Computed values

α-B$_{2}$O$_{3}$ (01$\bar{1}$1) (space group P3$_{1}$21) / r2SCAN / valence band maximum below the vacuum level: 8.48 eV
alpha-Al$_{2}$O$_{3}$, V$_{Al}$ center / PBE0 (remark: v_Al can rearrange into a lower defect) / E(1-/0) - E$_{VBM}$: 1.90 eV / E(2-/1-) - E$_{VBM}$: 2.03 eV / E(3-/2-) - E$_{VBM}$: 2.27 eV
Cs$_{3}$P$_{7}$ (110) (space group P4$_{1}$) / r2SCAN / valence band maximum below the vacuum level: 3.59 eV
Fe$_{3}$AlInSi$_{3}$ (space group P$\bar{1}$), +1% biaxial strain parallel to (001) / HSE06 / average volume per atom: 12.8 A^3/atom
Ag$_{5}$GaAl$_{2}$ (space group Immm) / r2SCAN / R(450 nm): 78 % / R(550 nm): 79 % / R(633 nm): 77 % / R(650 nm): 78 %
NaPmSe$_{2}$ (space group R$\bar{3}$m) / r2SCAN+rVV10 / number of 5d electrons per promethium atom in filled states: 1.8 / number of 4p electrons per selenium atom in filled states: 4.9 / selenium 4p band centre (filled states only, valence band top at zero): -1.50 eV
SrDy2Al2O7 (space group I4/mmm) / r2SCAN / low-frequency dielectric constant: 23.0
FeZn$_{3}$Te$_{4}$ (space group P$\bar{4}$2m) / PBEsol / v$_{t}$ (polycrystal): 1.913 km/s / Debye temperature Θ$_{D}$ from the average sound velocity: 211.2 K